r²SCAN+U gives Ga2NiO6V (space group C2/c) a Curie–Weiss temperature of 21 K.
DFT-r2SCAN predicts that Ba4O12Ru3Y (space group Cm) has a Curie–Weiss temperature of -352 K.
DFT-r2SCAN predicts that CoMg2O4 (space group Fd-3m) has a Curie–Weiss temperature of -338 K.
DFT-r2SCAN gives H2K3O6Os (space group P2_1/m) a Curie–Weiss temperature of 0.82 K.
DFT-r2SCAN gives InLa2 (space group P-6m2) (remark: With all its spins parallel, the crystal lies 9.4 meV per spin above this order in r2SCAN, which is far more than in the model. So its spins don't follow the model, and none of these values can be relied on) a Curie–Weiss temperature of 498 K.
DFT-r2SCAN gives Ca2MoNbO6 (space group C2/m) a Curie–Weiss temperature of -325 K.
r²SCAN+U+rVV10 gives Ge2MoF8 (space group P-1) a Curie–Weiss temperature of 0.98 K.
r²SCAN+rVV10 predicts that CrS3Sn (space group R-3) has a Curie–Weiss temperature of 62 K.